DFT-r2SCAN gives La$_{2}$Cu$_{3}$Al$_{5}$ in Ibam an energy above the convex hull of 20 meV per atom, an E$_{coh}$ of 4.21 eV per atom, a N(E$_{F}$) of 0.44 per eV per atom, a bare Sommerfeld coefficient of 10.5 mJ/(mol K²) and a density ρ of 5.22 g/cc.
DFT-r2SCAN predicts that TiPt$_{4}$Zn$_{3}$ in Pmma has an energy above the convex hull of 12 meV per atom, an E$_{coh}$ of 4.74 eV per atom, a N(E$_{F}$) of 0.28 per eV per atom, a bare Sommerfeld coefficient of 5.28 mJ/(mol K²), a density ρ of 14.66 g/cc and a ΔE$_{f}$ with SOC of -0.730 eV per atom.
DFT-r2SCAN gives Ca$_{2}$LaRh in Cmcm an energy above the convex hull of 0.0 meV per atom, an E$_{coh}$ of 3.79 eV per atom, a N(E$_{F}$) of 0.49 per eV per atom, a bare Sommerfeld coefficient of 4.64 mJ/(mol K²) and a density ρ of 4.18 g/cc.
DFT-r2SCAN predicts that V$_{8}$Rh in I4/mmm has an energy above the convex hull of 2 meV per atom, an E$_{coh}$ of 4.95 eV per atom, a N(E$_{F}$) of 1.14 per eV per atom, a bare Sommerfeld coefficient of 24.12 mJ/(mol K²) and a density ρ of 7.13 g/cc.
DFT-r2SCAN gives ordered BaPt$_{3}$In$_{0.5}$Al$_{0.5}$ in R-3m an energy above the convex hull of 80 meV per atom, an E$_{coh}$ of 5.20 eV per atom, a N(E$_{F}$) of 0.19 per eV per atom, a bare Sommerfeld coefficient of 2.25 mJ/(mol K²), a density ρ of 11.44 g/cc and a ΔE$_{f}$ with SOC of -0.748 eV per atom.
r2SCAN+rVV10 predicts that WTeSe in P-3m1 has a vibrational entropy S$_{vib}$ at T = 50 K of 10.8 J/(mol K), a vibrational entropy S$_{vib}$ at T = 100 K of 34.5 J/(mol K), a vibrational entropy S$_{vib}$ at T = 200 K of 74.4 J/(mol K), a vibrational entropy S$_{vib}$ at T = 298 K of 101.7 J/(mol K), a vibrational entropy S$_{vib}$ at T = 600 K of 152.4 J/(mol K) and a vibrational entropy S$_{vib}$ at T = 1000 K of 190.2 J/(mol K).
PBEsol+DMFT gives ordered BaFeRhAs$_{1.5}$P$_{0.5}$ in C2 (at p = 4.5 GPa) an electronic specific heat coefficient C$_{el}$/T of 8.095 mJ/(mol K²).
DFT-r2SCAN predicts that Mn3Rh in I4/mmm has an energy above the convex hull of 8 meV per atom, an E$_{coh}$ of 4.10 eV per atom, a N(E$_{F}$) of 0.43 per eV per atom, a bare Sommerfeld coefficient of 4.12 mJ/(mol K²) and a density ρ of 7.90 g/cc.